With HSE06 hybrid DFT, we obtain for CsCu2Sb2Y in P-3m1 a calculated band gap of 0.00 eV.
Calculations on F on S's site in Mg2Cd3TeS4 in I-4m2 (site 4f at 0 0.5 0.64) with HSE06 hybrid DFT yield a transition level above valence band (+1/-1) of 1.46 eV and a transition level below conduction band (+1/-1) of 0.31 eV.
With r2SCAN+U and HSE06, we obtain for CaLaMnNbO6 in Pc (remark: signs depend on the cell's orientation) a piezoelectric stress coefficient (e31) of -0.23 C/m², a piezoelectric stress coefficient (e32) of 0.14 C/m², a piezoelectric stress coefficient (e33) of -0.36 C/m² and a piezoelectric stress coefficient (e35) of 0.31 C/m².
Calculations on As7Cu9Mn3Nd2 in P-6 with r2SCAN meta-GGA yield an electrons per atom (filled shells, Nd 5d) of 2.3, a band centre from the Fermi level (filled shells, Nd 5d) of -3.70 eV, an electrons per atom (filled shells, Mn 3d) of 5.5, a band centre from the Fermi level (filled shells, Mn 3d) of -3.73 eV, an electrons per atom (filled shells, Cu 3d) of 9.7 and a band centre from the Fermi level (filled shells, Cu 3d) of -3.66 eV.
With HSE06 hybrid DFT, we obtain for F12LiMn3Rb4 in Im-3m a sizes of the largest moments within atomic spheres (Mn) of 4.01 μB.
Calculations on C16H16N2O5S in P21 with r2SCAN+rVV10 yield an electron density of states mass of 5.7 m_e, an effective density of conduction states at 300 K of 3.4e+20 per cm³, a distance to the next conduction band of 0.00 eV, a hole mass of 6.8 m_e, a hole density of states mass of 8.2 m_e and an effective density of valence states at 300 K of 5.9e+20 per cm³.
Calculations on B3FeTi in Cmcm with r2SCAN meta-GGA yield a shear modulus of 221 GPa, a Young's modulus of 506 GPa, a Poisson ratio of 0.15, a density of 5.40 g/cm³, a hydrostatic bulk modulus of 236 GPa and a universal anisotropy index of 0.09.
With r2SCAN+U, we obtain for the (110) surface of CoSO4 in Cmcm (ending in half a plane of Co over O) a surface energy of 0.75 J/m².